Computed values

crystal, symmetry, case, method, remark, result, lab value
Bi2ScGaO6, No. 14, -, DFT (r2SCAN), -, elastic constant C44 96.1 GPa; elastic constant C55 86.0 GPa; elastic constant C66 66.2 GPa; elastic constant C15 -5.1 GPa; elastic constant C25 -3.9 GPa; elastic constant C35 10.8 GPa, -
Nb7Mo, No. 123, -, LDA (VWN), -, density of electronic states g(E) within roughly 0.2 eV on either side of the Fermi level 1.298 states/eV per atom, -
Nb3TiC4, Cmmm, -, vdW-DF3-opt1, -, ΔH_f -0.8 eV/atom, -
K5BiO5, No. 5, -, DFT (r2SCAN), -, Bader partial charge averaged over K sites 0.82 e; Bader partial charge averaged over Bi sites 2.34 e; Bader partial charge averaged over O sites -1.28 e, -
Sc2S3(1 0 0), No. 12, -, DFT (r2SCAN), -, surface formation energy 0.4 J/m², -
Cs7Au5O2, No. 71, conduction electrons, HSE06 with spin–orbit coupling, -, Seebeck coefficient S at T = 300 K and doping concentration 1e+18 cm⁻³ -426 μV/K; Seebeck coefficient S at T = 300 K and doping concentration 1e+19 cm⁻³ -244 μV/K; Seebeck coefficient S at T = 300 K and doping concentration 1e+20 cm⁻³ -111 μV/K; Seebeck coefficient S at T = 300 K and doping concentration 1e+21 cm⁻³ -27 μV/K, -
SrAg2S2, No. 164, -, DFT (LDA), -, elastic Debye temperature θ_D 265.2 K, -
zinc-blende AlSb, -, "Sb self-interstitial, in the growth that favours it most", r²SCAN+rVV10 with HSE06 band edges, further charges may be stable, formation energy (E_F = E_g/2) 3.32 eV, -
In2O3-ZnO glass (molar ratio 83.5:16.5), -, -, r²SCAN+rVV10, a learned potential made the glass; this method failed its lab check; its conductivities tend to be low, Allen–Feldman thermal conductivity κ_AF at T = 600 K 0.937 W/(m·K), -
TaRuSi, No. 62, on the lattice of TaCoSi, DFT (r2SCAN), -, calculated E_g 0.0 eV, "unstrained TaRuSi (oI36, Ima2): band gap = 0 eV (a metal, no gap)"
Na2YAcSe4, No. 10, -, r²SCAN+rVV10, -, "hole effective mass perpendicular to the bc plane 0.85 m_0; hole effective mass along [001] 1.9 m_0; b-axis hole mass m_h,b 2.1 m_0", -
I4/mmm In(110) on Pn-3m Ag2O(100), -, -, r²SCAN+rVV10, -, d_min (film–substrate) 2.10 angstrom; interfacial dipole -0.19 eV, -